{"compound": "Zr5ZnSb3", "space_group": "P63/mcm", "method": "r²SCAN", "thermal pressure coefficient along the a axis at 300 K [MPa/K]": 3.2, "b-axis thermal pressure coefficient at 300 K [MPa/K]": 3.2, "∂P_c/∂T at constant strain at 300 K [MPa/K]": 3.5}
{"compound": "2H β-gallium(II) selenide", "method": "r²SCAN+rVV10", "thermal pressure coefficient along the a axis at 300 K [MPa/K]": 1.2, "b-axis thermal pressure coefficient at 300 K [MPa/K]": 1.2, "∂P_c/∂T at constant strain at 300 K [MPa/K]": 0.56}